DFT results

- malayaite (CaSnSiO₅): r²SCAN+rVV10 net magnetic moment 0.00 μB/formula unit
- MnCuAu₄ (space group P4/mmm, tetragonal): r²SCAN net magnetic moment 0.00 μB/formula unit
- magnesium chromate(VI) (MgCrO₄) (space group C2/m, monoclinic): r²SCAN net magnetic moment 0.00 μB/formula unit
- CeCu4Al8 (space group I4/mmm): r²SCAN net magnetic moment 0.00 μB/formula unit